DFT results

According to PBEsol+D3(BJ), C16H10ZnN4O2 [P-1, no. 2] (at 2 GPa) has a directionally averaged hole effective mass (harmonic mean) of 1.905 m₀. At the MS1 level, Zn6SnO8 [Fm-3m] shows a directionally averaged hole effective mass (harmonic mean) of 0.837 m₀. At the DFT (PBEsol) level, ordered Zr2FePtSb0.5As1.5 [C2, no. 5] (-4.5% biaxial strain in the (100) plane, other dimensions held) shows a directionally averaged hole effective mass (harmonic mean) of 1.276 m₀, an E_strained − E_unstrained of 94.77 meV atom⁻¹ and a mean in-plane stress (negative in compression) of -20.59 GPa. According to PBEsol+D3(BJ), ordered Al0.5Ga0.5SiO3 [P31m, no. 157] has a directionally averaged hole effective mass (harmonic mean) of 0.698 m₀. According to DFT (r2SCAN), Rb2KAu3Bi2 [R-3m, no. 166] has a directionally averaged hole effective mass (harmonic mean) of 0.433 m₀. At the DFT (r2SCAN) level, Al4Se4TeS [Pmm2] (-3% biaxial strain in the (100) plane) (remark: doubtful) shows a directionally averaged hole effective mass (harmonic mean) of 0.648 m₀. According to DFT (LDA), Na2SrPbBr6 [R3, no. 146] has a directionally averaged hole effective mass (harmonic mean) of 1.863 m₀. At the r2SCAN+rVV10 level, YMoN3 [Ama2] shows a directionally averaged hole effective mass (harmonic mean) of 0.839 m₀. At the rSCAN level, AlB2P2As [Imm2, no. 44] shows a directionally averaged hole effective mass (harmonic mean) of 0.274 m₀. According to DFT (PBEsol), Li2ZnGeSe4 [I-42m, no. 121] (on the lattice of Li2ZnGeS4) (remark: doubtful) has a directionally averaged hole effective mass (harmonic mean) of 0.374 m₀. According to r2SCAN+rVV10, Ta4Os2NiPdSn4 [I-4, no. 82] (-1.5% biaxial strain in the (001) plane) (remark: doubtful) has a directionally averaged hole effective mass (harmonic mean) of 6.020 m₀. According to r2SCAN-L, LiSrRhF6 [P312, no. 149] (remark: doubtful) has a directionally averaged hole effective mass (harmonic mean) of 7.720 m₀. At the TM level, antiperovskite Mg3NBi shows a directionally averaged hole effective mass (harmonic mean) of 0.126 m₀. At the SCAN level, CsAlS2 [C2/c, no. 15] (on the lattice of CsAlSe2) (remark: doubtful) shows a directionally averaged hole effective mass (harmonic mean) of 2.594 m₀. According to DFT (PBEsol), Li3AsO4 [P-43n, no. 218] (+1.5% biaxial strain in the (001) plane) has a directionally averaged hole effective mass (harmonic mean) of 1.784 m₀, a median photon energy of the optical transitions of 9.535 eV, an E_strained − E_unstrained of 1.607 meV atom⁻¹ and a mean in-plane stress (negative in compression) of 2.064 GPa. According to WC, Cu3P [Pm-3m] has a directionally averaged hole effective mass (harmonic mean) of 0.693 m₀. According to TASK, RbZnP [P63/mmc, no. 194] has a directionally averaged hole effective mass (harmonic mean) of 0.270 m₀. According to DFT (PBEsol), CoHgC4N4Se3S [P1, no. 1] (remark: doubtful) has a directionally averaged hole effective mass (harmonic mean) of 1.493 m₀. At the AK13 level, Zn6TaV3O16 [Cm, no. 8] (remark: doubtful) shows a directionally averaged hole effective mass (harmonic mean) of 2.206 m₀. According to r2SCAN+rVV10, Sn2PtS2Se4 [P3m1] has a directionally averaged hole effective mass (harmonic mean) of 1.125 m₀, a shear modulus (VRH average) of 23.55 GPa, a Young's modulus E in the Hill approximation of 58.68 GPa, a stiffness matrix element C11 of 140.1 GPa and a stiffness matrix element C12 of 38.95 GPa. According to DFT (r2SCAN), V4Co5P5 [I-4] has a directionally averaged hole effective mass (harmonic mean) of 2.403 m₀. At the DFT (r2SCAN) level, Rb3AuC4N4 [R3c, no. 161] (remark: doubtful) shows a directionally averaged hole effective mass (harmonic mean) of 8.005 m₀. At the DFT (r2SCAN) level, Sr2Y2Au2SeS5 [Pm] (remark: doubtful) shows a directionally averaged hole effective mass (harmonic mean) of 0.754 m₀. At the vdW-DF-cx level, COTe [R3m, no. 160] (+1% uniaxial strain along [11-20]) (remark: doubtful) shows a directionally averaged hole effective mass (harmonic mean) of 1.575 m₀. According to DFT (PBEsol), ordered CaAl0.5In1.5O4 [Pm, no. 6] has a directionally averaged hole effective mass (harmonic mean) of 2.154 m₀, a shear modulus (VRH average) of 42.24 GPa, a Young's modulus E in the Hill approximation of 113.7 GPa, a frequency of the highest optical mode at Γ in the computed cell of 661.6 cm-1, a νH of 0.346 and a polycrystalline longitudinal sound velocity of 5.827 km s⁻¹. At the DFT (r2SCAN) level, LaScWO6 [P312, no. 149] (remark: doubtful) shows a directionally averaged hole effective mass (harmonic mean) of 2.215 m₀. According to DFT (PBEsol), Ag3NO3Se [R3c, no. 161] (+1.5% uniaxial strain along [1-100], other dimensions held) (remark: doubtful) has a directionally averaged hole effective mass (harmonic mean) of 1.379 m₀. According to r2SCAN+SOC, ordered In0.2Al0.8P0.6As0.4 [I-4m2, no. 119] has a directionally averaged hole effective mass (harmonic mean) of 0.337 m₀. According to DFT (r2SCAN), In2Te5 [I4/m] has a directionally averaged hole effective mass (harmonic mean) of 0.521 m₀, a shear modulus (VRH average) of 14.09 GPa, a Young's modulus E in the Hill approximation of 33.01 GPa, a stiffness matrix element C11 of 35.76 GPa, a stiffness matrix element C12 of -0.43 GPa and a stiffness matrix element C13 of 8.03 GPa. At the DFT (r2SCAN) level, Ba4MgCuGe4O14 [P-4] (remark: doubtful) shows a directionally averaged hole effective mass (harmonic mean) of 3.558 m₀. According to DFT (LDA), C4H3N3 [Pc, no. 7] (+3% uniaxial strain along [001]) has a directionally averaged hole effective mass (harmonic mean) of 4.389 m₀, an E_strained − E_unstrained of 1.912 meV atom⁻¹ and an applied uniaxial stress (σ > 0 for tension) of 1.974 GPa. At the TASK level, Au2HgSiS2Se2 [Fmm2, no. 42] (remark: doubtful) shows a directionally averaged hole effective mass (harmonic mean) of 0.168 m₀.